{"compound": "Al₂O₆SnZn", "space_group": "P3̄m1, trigonal", "method": "MACE-MPA-0+D3(BJ) (machine-learned potential)", "cell volume (10 atoms) [Å³]": 111.6}
{"compound": "Ca₂O₆TiW", "space_group": "P2₁/c, monoclinic", "method": "r²SCAN+U", "cell volume (20 atoms) [Å³]": 232.4, "volume per atom [Å³]": 11.62}
{"compound": "Cu₇Pd", "space_group": "Fm3̄m, cubic", "method": "r2SCAN", "cell volume (32 atoms) [Å³]": 382.3, "volume per atom [Å³]": 11.95}
{"compound": "NiSe2", "space_group": "P-3m1", "method": "rVV10", "cell volume [Å³]": 57.08, "number of atoms in the cell": 3}
{"compound": "Ca2ZnF6", "space_group": "P-3m1", "method": "PET-MAD-S 1.6 (machine-learned potential)", "cell volume (Z = 1) [Å³]": 104.4, "volume per atom [Å³]": 11.60}
{"compound": "ScTe₂", "space_group": "C2/m, monoclinic", "method": "HSE03", "cell volume [Å³]": 324.8, "number of atoms in the cell": 12}
{"compound": "AgAuZnSiTe4", "space_group": "I-4", "method": "OFR2", "cell volume (16 atoms) [Å³]": 463.2, "volume per atom [Å³]": 28.95}
{"compound": "Al₅Ir₂Ta", "space_group": "I4/mmm, tetragonal", "method": "PET-OMat-S (machine-learned potential)", "cell volume (16 atoms) [Å³]": 242.0, "volume per atom [Å³]": 15.13}
{"compound": "IrNiW", "space_group": "P2₁/m, monoclinic", "method": "r2SCAN", "cell volume (12 atoms) [Å³]": 161.9, "volume per atom [Å³]": 13.49}
{"compound": "Mn₂RuTi₂", "space_group": "R3̄m, rhombohedral", "method": "r2SCAN", "remark": "doubtful", "cell volume (hexagonal axes) [Å³]": 222.6, "number of atoms in the cell": 15}
{"compound": "MoO₆Tl₂", "space_group": "C2/c, monoclinic", "method": "r2SCAN", "cell volume [Å³]": 943.2, "number of atoms in the cell": 72}
{"compound": "SSc₃Si₂", "space_group": "Pmmn, orthorhombic", "method": "r2SCAN", "cell volume [Å³]": 215.5, "number of atoms in the cell": 12}
{"compound": "Nb₅RhTa₄", "space_group": "P4/mmm, tetragonal", "method": "r2SCAN", "cell volume (10 atoms) [Å³]": 175.7}
{"compound": "Ge2Sb2S5", "space_group": "Cm", "method": "LDA", "cell volume [Å³]": 399.9, "number of atoms in the cell": 18}
{"compound": "AsN₂PTi₄", "space_group": "P6̄m2, hexagonal", "method": "r2SCAN", "cell volume [Å³]": 99.83, "number of formula units Z": 1}
{"compound": "Ag₂Se₂Sr", "space_group": "I4/mmm, tetragonal", "method": "r2SCAN", "cell volume [Å³]": 236.2, "number of formula units Z": 2}
{"compound": "InLaSeTe", "space_group": "Pm, monoclinic", "method": "PBEsol", "cell volume (Z = 3) [Å³]": 334.5}
{"compound": "GeLa₂Sn₂", "space_group": "Cmcm, orthorhombic", "method": "r2SCAN", "cell volume (Z = 4) [Å³]": 588.7, "volume per atom [Å³]": 29.44}
{"compound": "BiLaO₆Sc₂", "space_group": "P4/mmm, tetragonal", "method": "PBEsol", "cell volume (10 atoms) [Å³]": 130.8, "volume per atom [Å³]": 13.08}
{"compound": "CsF₆I", "space_group": "R3̄m, rhombohedral", "method": "PBEsol", "remark": "doubtful: two programs disagree under PBEsol", "cell volume (hexagonal axes, Z = 3) [Å³]": 502.4}
{"compound": "Pd₂V", "space_group": "Immm, orthorhombic", "method": "MEAM (force field)", "cell volume [Å³]": 86.66, "number of atoms in the cell": 6}
{"compound": "In₂Te₅V₂", "space_group": "P6₃/mmc, hexagonal", "method": "r²SCAN+rVV10", "cell volume [Å³]": 490.1, "number of formula units Z": 2}
{"compound": "GaN₂Sc", "space_group": "P4/mmm, tetragonal", "method": "PBEsol", "cell volume [Å³]": 41.88, "number of formula units Z": 1}
{"compound": "K2PdP2", "space_group": "Cmcm", "method": "r²SCAN+rVV10", "cell volume (Z = 4) [Å³]": 479.6}
{"compound": "I₆LiTlV", "space_group": "C2, monoclinic", "method": "r²SCAN+U+rVV10", "cell volume (18 atoms) [Å³]": 633.6}
{"compound": "IOPu", "space_group": "P4/nmm, tetragonal", "method": "r2SCAN", "cell volume (6 atoms) [Å³]": 155.0}
{"compound": "S₃Sc₂", "space_group": "P2₁/m, monoclinic", "method": "r²SCAN+rVV10", "cell volume [Å³]": 1480, "number of formula units Z": 14}
{"compound": "CaSe₂Te₂Y₂", "space_group": "P2/m, monoclinic", "method": "r2SCAN", "cell volume [Å³]": 222.7, "number of atoms in the cell": 7, "volume per atom [Å³]": 31.81}
{"compound": "Cu₂Ga₂S₃Se", "space_group": "C2, monoclinic", "method": "PET-OMAD-S (machine-learned potential)", "cell volume (16 atoms) [Å³]": 304.2}
{"compound": "1T-HfS₂", "method": "PET-OMat-S+D3(BJ) (machine-learned potential)", "cell volume (Z = 1) [Å³]": 64.49, "volume per atom [Å³]": 21.50}
{"compound": "LiGaAs", "space_group": "P-3m1", "method": "r2SCAN", "cell volume [Å³]": 116.5, "number of atoms in the cell": 6, "volume per atom [Å³]": 19.42}
{"compound": "Au2AgGe", "space_group": "P-6m2", "method": "PBEsol", "remark": "doubtful", "cell volume (Z = 1) [Å³]": 77.35}